We ran MACE-MPA-0+D3(BJ) (machine-learned potential) on zinc hafnium oxide (Zn2HfO4) (C2/m) and found that its unit cell volume (Z = 2) is 178.7 Å³.